DFT results

* MoCrRh<sub>2</sub> in I4/mmm, no. 139: r2SCAN meta-GGA mean imaginary part of the interband dielectric function from 800 to 2500 nm 54
* Sc<sub>5</sub>TiAs<sub>6</sub> in C2/m, no. 12, V<sub>As</sub><sup>×</sup> defect (site 1 of 2), 36-atom cell: DFT-LDA density of states N(E) averaged over approximately E<sub>F</sub> ± 0.4 eV 0.406 states/eV per atom
* Sr<sub>3</sub>WN<sub>4</sub> in Pmn2<sub>1</sub>, no. 31, Nb<sub>W</sub> defect: DD-RSH-CAM triple donor level (+3/+2) below E<sub>c</sub> 3.58 eV, transition level (+2/0) above E<sub>v</sub> 0.90 eV, transition level (+2/0) below E<sub>c</sub> 2.91 eV, acceptor level (0/-1) above E<sub>v</sub> 1.29 eV, acceptor level (0/-1) below E<sub>c</sub> 2.53 eV
* CaLaON in P4/mmm, no. 123: r2SCAN meta-GGA nitrogen 2p occupation number per atom 4.2, VBM-referenced center of mass of the occupied N 2p partial DOS -1.66 eV
* Ti<sub>3</sub>Ir<sub>2</sub>NiAl<sub>3</sub> in P-62m, no. 189, +1.5% biaxial strain in the (0001) plane: HSE06 hybrid DFT density of states N(E) averaged over approximately E<sub>F</sub> ± 0.2 eV 0.123 states/eV per atom, energy relative to the unstrained structure 7.871 meV/atom, mean in-plane normal stress in the tension-positive convention 5.538 GPa
* Ti2Ga3B in Imm2: MS0 theoretical band gap E<sub>g</sub> 0.00 eV
* Fr<sub>4</sub>K<sub>2</sub>BiSb in P-6m2, no. 187: r2SCAN+rVV10 potassium 3p occupation number per atom 6.0, VBM-referenced center of mass of the occupied K 3p partial DOS -15.02 eV, bismuth 6s occupation number per atom 1.9, VBM-referenced center of mass of the occupied Bi 6s partial DOS -9.03 eV, bismuth 6p occupation number per atom 4.7, VBM-referenced center of mass of the occupied Bi 6p partial DOS -0.36 eV
* BaZnOTe in P63mc: r2SCAN+rVV10 and r2SCAN dimensionless Fröhlich coupling strength for electrons 0.962, polaron binding energy for electrons 29 meV, polaronic electron mass 0.23 m₀, hole Fröhlich coupling constant 1.58, polaron binding energy E<sub>p</sub> (holes) 48 meV, polaronic hole mass 0.90 m₀
* C16H20Cl2CuN8O6 in P-1: r2SCAN+rVV10 electron effective mass along an axis tilted 17 degrees from [110] 35 m₀
* Ca<sub>5</sub>Sb<sub>3</sub> in P6<sub>3</sub>/mcm, no. 193: r2SCAN+rVV10 plasma frequency ω<sub>p</sub> 0.62 eV, Fermi-surface rms average of v<sub>F</sub> 2.03 ×10⁵ m/s, ρ<sub>0</sub> × λ 290 ×10⁻¹⁶ Ω m², min. plasma freq. 0.42 eV, ħω_p (max) 0.89 eV, ρλ product along the best axis 143 ×10⁻¹⁶ Ω m²
* indium(001) contact to 1L-h-BN: r2SCAN+rVV10 with HSE06 band edges n-type Schottky barrier 2.541 eV, p-type Schottky barrier 3.08 eV
* a-Ta<sub>24.7</sub>Al<sub>5.4</sub>O<sub>69.9</sub>: r2SCAN+rVV10 (remark: a learned potential made the glass) harmonic vibrational heat capacity per unit mass at 500 K 0.378 kJ/(kg K), harmonic vibrational heat capacity per unit mass at 600 K 0.393 kJ/(kg K)
* C<sub>16</sub>H<sub>12</sub>N<sub>2</sub>O in P-1, no. 2: r2SCAN+rVV10 electron DOS effective mass 2.9 m₀, effective DOS N<sub>c</sub> (T = 300 K) 1.2e+20 cm^-3, ΔE to next CB 0.04 eV, valence-band hole effective mass 13 m₀, m*<sub>DOS</sub>,h 7.7 m₀, effective density of states for holes at T = 300 K 5.4e+20 cm^-3
* AgCuZnSnTe<sub>4</sub> in I-4, no. 82, V<sub>Cu</sub> defect, in the growth that favours it most: r2SCAN+rVV10 with HSE06 band edges formation energy with the Fermi level at midgap 0.28 eV
* Cu<sub>3</sub>Al<sub>4</sub> in R-3m, no. 166: r2SCAN meta-GGA lattice parameter a 2.784 angstrom, c-axis length 42.98 angstrom
* BaSr<sub>4</sub>S<sub>5</sub> in Immm, no. 71: r2SCAN and r2SCAN+rVV10 electronic dielectric constant 4.33, lattice contribution to the static dielectric constant 6.64, index of refraction (n) 2.08, n<sub>max</sub> − n<sub>min</sub> 0.002, reflectance R (hν < E<sub>g</sub>) 0.123, α<sub>e</sub> 35.6 Å³ per formula unit
* Cd<sub>2</sub>Zn<sub>4</sub>(NH<sub>2</sub>)<sub>3</sub>F<sub>9</sub> in Cmc2<sub>1</sub>, no. 36: HSE06 hybrid DFT theoretical band gap E<sub>g</sub> 4.23 eV
* Fe<sub>3</sub>InO<sub>6</sub> in Ia-3, no. 206: r2SCAN+U magnetisation with non-collinear order allowed 0.00 T, E<sub>FM</sub> − E<sub>min</sub> (minimum over collinear and non-collinear orders) 118 meV per magnetic atom
* BaHfSb<sub>2</sub> in R-3m, no. 166: r2SCAN+rVV10 V<sub>zz</sub> at the Ba nucleus -3.20 ×10²¹ V/m², EFG asymmetry parameter η at the Ba site 0.00, Ba quadrupolar coupling constant C<sub>Q</sub> (absolute value) 18.3 MHz, highest NQR transition frequency for Ba 9.14 MHz, V<sub>zz</sub> at the Hf nucleus -4.75 ×10²¹ V/m², EFG asymmetry parameter η at the Hf site 0.00
* TiIrPd in Cmcm, no. 63: r2SCAN meta-GGA optical reflectivity R at 450 nm 63 %, optical reflectivity R at 550 nm 59 %, optical reflectivity R at 633 nm 57 %, optical reflectivity R at 650 nm 57 %
* CaNiSb in Pnma, no. 62: r2SCAN meta-GGA compression modulus 77 GPa
* ZrGe3 in Cmcm: r2SCAN meta-GGA zirconium 4d occupation number per atom 3.2, normalized first moment of the occupied Zr 4d projected density of states about E<sub>F</sub> -3.15 eV, germanium 4s occupation number per atom 1.4, normalized first moment of the occupied Ge 4s projected density of states about E<sub>F</sub> -9.16 eV, germanium 4p occupation number per atom 2.7, normalized first moment of the occupied Ge 4p projected density of states about E<sub>F</sub> -4.10 eV
* Mg<sub>3</sub>RhAu<sub>2</sub>Ga<sub>3</sub> in P-62m, no. 189: r2SCAN meta-GGA G-modulus 34.4 GPa, elastic modulus 91.8 GPa, Poisson ratio (ν) 0.33, calculated density 8.52 g/cm3, bulk modulus −V(∂P/∂V) 84.6 GPa, universal anisotropy 1.6
* Hg<sub>2</sub>CdTe<sub>2</sub>S in Cmc2<sub>1</sub>, no. 36: r2SCAN+rVV10 first-neighbor distance r(Cd–S) 2.53 angstrom, first-neighbor distance r(Hg–S) 2.58 angstrom, first-neighbor distance r(Hg–Te) 2.81 angstrom